At the PW91 level, rocksalt sodium bromide [#225] shows a unit cell volume (8 atoms) of 221.2 Å³ and a volume per atom of 27.65 Å³. According to DFT-r2SCAN, RbBe2F5 [C2] has a unit cell volume (Z = 2) of 224.6 Å³ and a volume per atom of 14.04 Å³. At the WC level, BaSrAg₂S₂Se [#8] shows a unit cell volume (14 atoms) of 362.9 Å³. At the DFT-r2SCAN level, bismuth niobate [#9] shows a unit cell volume of 476.4 Å³ and a number of atoms in the cell of 24. According to DFT-r2SCAN, AuRhS₂ [#13] has a unit cell volume (8 atoms) of 148.1 Å³. According to DFT-PBE, SrMgC2O6 [Pmc21] has a unit cell volume (20 atoms) of 233.6 Å³. At the DFT-r2SCAN level, wadsleyite (Mg2SiO4) [Imma] shows a unit cell volume of 538.2 Å³ and a number of atoms in the cell of 56. According to MACE-MPA-0 (machine-learned potential), Ca3MgO4 [Pmmm] has a unit cell volume (8 atoms) of 104.7 Å³. At the r2SCAN+D4 level, BaGaBO3F2 [P63/m] shows a unit cell volume (16 atoms) of 196.5 Å³. According to PET-MAD-S 1.6 (machine-learned potential), Sr2Pb2Bi3Cl3 [Cm] has a unit cell volume of 682.0 Å³ and a number of atoms in the cell of 20. According to PET-OMat-S (machine-learned potential), Bi₅As₄S [#71] has a unit cell volume (Z = 2) of 543.5 Å³ and a volume per atom of 27.18 Å³. According to r2SCAN+U, CaFeScO₄ [#14] has a unit cell volume (56 atoms) of 627.8 Å³ and a volume per atom of 11.21 Å³. At the DFT-PBEsol level, Ga₂AlInS₆ [#146] shows a unit cell volume (hexagonal axes, 30 atoms) of 559.7 Å³. According to SevenNet-l3i5 (machine-learned potential), Mg₂Ir₃Ga [#166] has a unit cell volume (hexagonal axes) of 293.7 Å³, a number of formula units Z of 3 and a volume per atom of 16.32 Å³. According to DFT-r2SCAN, MgZrSc5Sn [Amm2] has a unit cell volume (Z = 2) of 371.0 Å³. According to DFT-r2SCAN, HfZr2Ni4Bi4 [I-42m] has a unit cell volume of 468.8 Å³ and a number of formula units Z of 2.